At the r²SCAN level, Mn2CoB2 [P4/mbm] shows a permittivity at 633 nm (ε1) of 1.0 and a permittivity at 633 nm (ε2) of 21.

At the r²SCAN level, Mg4Pd3As (magnesium palladium arsenide) [R-3m, #166] shows a permittivity at 633 nm (ε1) of -10 and a permittivity at 633 nm (ε2) of 19.